{"formula": "Hf₅Ru₄Ta", "sg": "P4/mmm", "case": "99Ru Mössbauer parameters", "xc": "r²SCAN", "average Mössbauer isomer shift (IS) referenced to ruthenium metal [mm/s]": -0.09}
{"formula": "PRu₂", "sg": "Pnma", "case": "99Ru Mössbauer parameters", "xc": "r²SCAN", "average Mössbauer isomer shift (IS) referenced to ruthenium metal [mm/s]": -0.49}
{"formula": "MoNb₄Ru₃", "sg": "Pmmm", "case": "99Ru Mössbauer parameters", "xc": "r²SCAN", "average Mössbauer isomer shift (IS) referenced to ruthenium metal [mm/s]": 0.02}
{"formula": "PdRu₆V₅", "sg": "Immm", "case": "99Ru Mössbauer parameters", "xc": "r²SCAN", "average Mössbauer isomer shift (IS) referenced to ruthenium metal [mm/s]": 0.01}